Computed values

HSE06 run on Cs2CeGdS4 in #164 finished: calculated least direct gap = 2.76 eV
r²SCAN+rVV10 run on C12H13CuN3O6 in #2 finished: calculated least direct gap = 1.58 eV
HSE06 run on Ac5Ta2O12 in #12 finished: calculated least direct gap = 1.76 eV
HSE06 run on NbSe2Cl2 in P-1 finished: calculated least direct gap = 1.92 eV
HSE06 run on lanthanum hafnate pyrochlore finished: calculated least direct gap = 5.98 eV
HSE06 run on CeS2Cl5 in #1 finished: calculated least direct gap = 3.20 eV
HSE06 run on Na3Mn2PaTe6 in C2/m finished: calculated least direct gap = 1.81 eV